Calculated properties

compound, space group, theory, remark, result
Ti6Zn7, R-3m, DFT-r2SCAN, doubtful, cell volume (hexagonal axes) 591.9 Å³; number of atoms in the cell 39
CuNbTe2, P21/m, DFT-r2SCAN, -, cell volume (8 atoms) 181.4 Å³
In₂NbO₃, No. 14, DFT-r2SCAN, -, cell volume (48 atoms) 801.1 Å³
ZrAuNi₄, No. 216, EAM (force field), -, cell volume 319.7 Å³; number of formula units Z 4
Cs2MnFe(CN)6, Fm-3m, DFT-r2SCAN, -, cell volume 1154 Å³; number of formula units Z 4; volume per atom 18.03 Å³
CoCuAl12, Cmmm, DFT-PBEsol, -, cell volume (Z = 2) 420.7 Å³
Ba₂AuP, No. 225, vdW-DF2, -, cell volume 537.3 Å³; number of formula units Z 4
K2NiF4-type Rb₂ZnF₄, No. 139, DFT-r2SCAN, -, cell volume (Z = 2) 233.5 Å³
BiGaO3, Pmc21, DFT-r2SCAN, -, cell volume 259.2 Å³; number of formula units Z 4
InGa₂AlO₆, No. 11, DFT-r2SCAN, -, cell volume 222.2 Å³; number of formula units Z 2
Pr₂ScNbAs₂, No. 115, DFT-r2SCAN, -, cell volume (6 atoms) 139.7 Å³; volume per atom 23.29 Å³
CaPt₃O₆, No. 65, r2SCAN+rVV10, -, cell volume 235.4 Å³; number of formula units Z 2